1. Zr5Zn4 (P63/mcm): DFT (r2SCAN) rigidity modulus 48.2 GPa, Young's modulus 125 GPa, Poisson ratio (ν) 0.30, theoretical density 6.92 g/cc, bulk modulus 102 GPa, universal elastic anisotropy index 0.10
2. SrPd2PtAs (P4/nmm, No. 129): DFT (r2SCAN) rigidity modulus 40.9 GPa, Young's modulus 109 GPa, Poisson ratio (ν) 0.33, theoretical density 9.68 g/cc, bulk modulus 105 GPa, universal elastic anisotropy index 0.41